Simulation summary

With PBEsol+SOC, we obtain for orthorhombic P2W a ħω_ph at 50% of cumulative ρ(77 K) of 19 meV.